| compound | symmetry | method | volume of the conventional unit cell [Å³] | number of formula units Z | volume per atom [Å³] |
|---|---|---|---|---|---|
| monoclinic Mo3CrCN3 | Pm | PBE | 78.06 | 1 | 9.758 |